1. In$_4$AlN$_2$As$_3$ (#8): LDA unit-cell volume (20 atoms) 424.4 Å³
2. CaCd$_2$P$_2$ (#164): PBE+D3(BJ) unit-cell volume 108.9 Å³, number of formula units Z 1
3. CaLaMgIn (#216): r²SCAN unit-cell volume (Z = 4) 481.3 Å³, volume per atom 30.08 Å³
4. Li$_2$AgAl (#225): r2SCAN+rVV10 unit-cell volume (Z = 4) 239.4 Å³, volume per atom 14.96 Å³
5. PdZr$_2$Se$_2$S$_2$ (#6): vdW-DF3-opt2 unit-cell volume (Z = 1) 154.2 Å³
6. MnPd$_3$Al$_2$ (#164): r²SCAN unit-cell volume 173.6 Å³, number of atoms in the cell 12, volume per atom 14.47 Å³
7. Y$_6$SiP$_2$S$_3$ (#12): r²SCAN unit-cell volume (Z = 2) 540.5 Å³
8. Ba$_2$Bi$_2$O$_2$Te$_3$ (#12): HSE06+D3 unit-cell volume (18 atoms) 511.7 Å³